formula  space group  case  method  result
rhombohedral RhCaSr3O6(11-20) slab  R-3c  2 Sr termination above 2 O, from the bulk band edges  r2SCAN meta-GGA  E_vac − E_CBM 2.7 eV
AsIF3  Pc  -  r2SCAN+rVV10  VLT (10 nm film) 87 %; width of the hyperbolic frequency range 1.54 eV; interband ε_2 averaged over 800–2500 nm 0.07